DFT results

- Ce-Rh-In compound CeRhIn (P-62m), (0001) plane strained biaxially by -1.5%: PET-OMat-S (machine-learned potential) volume 21.9 Å³ per atom
- CuPt-ordered Ga2AsP (R3m): r2SCAN (remark: signs depend on the cell's orientation) piezoelectric strain coefficient (d15) 1.8 pC/N, piezoelectric strain coefficient (d22) 1.2 pC/N, piezoelectric strain coefficient (d31) 0.9 pC/N, piezoelectric strain coefficient (d33) -1.6 pC/N
- amorphous Si0.26Te0.26Ge0.24Se0.24: r2SCAN+rVV10 (remark: a learned potential made the glass; this method failed its lab check; its conductivities tend to be low) Allen-Feldman thermal conductivity at 300 K 0.153 W/(m K), thermal diffusivity at 300 K 0.120 mm²/s
- LiCmOSe (P4/nmm): r2SCAN nearest neighbours (Cm–O) 2.32 Å, nearest neighbours (Li–Se) 2.54 Å